DFT results

AgZrSi2O7 (C2), temp. 300 K by DFT (r2SCAN) => lattice contribution to the thermal conductivity parallel to a 2.1 W/m-K, b-axis lattice thermal conductivity 2.0 W/m-K, c-axis lattice thermal conductivity 2.3 W/m-K
AgCrSnSe2S2 (Imm2), at 600 K by DFT (r2SCAN) => lattice thermal conductivity 1.2 W/m-K, lattice thermal conductivity κl in the absence of isotopic disorder 1.3 W/m-K, phonon thermal conductivity for a grain size of 100 nm 0.95 W/m-K, lattice thermal diffusivity 0.68 mm²/s, ρc_v 1.83 MJ/(m³ K), anharmonic linewidth/frequency (heat-capacity-weighted, %) 4.4
BaAsS3 (P21/c), at 600 K by r2SCAN+rVV10 => lattice contribution to the thermal conductivity parallel to a 0.61 W/m-K, b-axis lattice thermal conductivity 0.66 W/m-K, c-axis lattice thermal conductivity 0.88 W/m-K
NaSmGeO4 (Pnma), temp. 300 K by DFT (r2SCAN) => lattice contribution to the thermal conductivity parallel to a 2.9 W/m-K, b-axis lattice thermal conductivity 4.3 W/m-K, c-axis lattice thermal conductivity 3.3 W/m-K
CsPr(SO4)2 (Pnna), temp. 300 K by DFT (r2SCAN) => lattice thermal conductivity 0.90 W/m-K, lattice thermal conductivity κl in the absence of isotopic disorder 0.90 W/m-K, phonon thermal conductivity for a grain size of 100 nm 0.82 W/m-K, lattice thermal diffusivity 0.51 mm²/s, ρc_v 1.78 MJ/(m³ K), anharmonic linewidth/frequency (heat-capacity-weighted, %) 3.6
Rb2SeCl6 (Fm-3m), temp. 300 K by r2SCAN+rVV10 => lattice thermal conductivity 0.74 W/m-K, lattice thermal conductivity κl in the absence of isotopic disorder 0.78 W/m-K, phonon thermal conductivity for a grain size of 100 nm 0.68 W/m-K, lattice thermal diffusivity 0.51 mm²/s, ρc_v 1.46 MJ/(m³ K), anharmonic linewidth/frequency (heat-capacity-weighted, %) 7.6
Y6MoO12 (R-3), temp. 300 K by DFT (r2SCAN) => lattice contribution to the thermal conductivity parallel to a 3.3 W/m-K, b-axis lattice thermal conductivity 3.3 W/m-K, c-axis lattice thermal conductivity 4.4 W/m-K
CrSnO4 (P2_1/c), temp. 300 K by r2SCAN+U => lattice thermal conductivity 16 W/m-K, lattice thermal conductivity κl in the absence of isotopic disorder 16 W/m-K, phonon thermal conductivity for a grain size of 100 nm 9.3 W/m-K, lattice thermal diffusivity 5.6 mm²/s, ρc_v 2.83 MJ/(m³ K), anharmonic linewidth/frequency (heat-capacity-weighted, %) 1.3